DFT results

compound, symmetry, functional, magnetic anisotropy constant [MJ/m³], magnetic anisotropy energy [meV per magnetic atom], magnetic anisotropy field [T], magnetic hardness parameter, bound on the energy product [kJ/m³], spin magnetisation [T]
RhPd2Pt8, C2/m, r2SCAN + SOC, 1.36, 1.4, 11, 4.07, 21, 0.32